Simulation summary

According to HSE, the Cl–vacancy pair moving on the O sublattice in rutile GeO$_2$ (+1 charge state) has a three-dimensional migration energy of 4.58 eV and a peak energy of the highest guest-atom jump of 3.21 eV.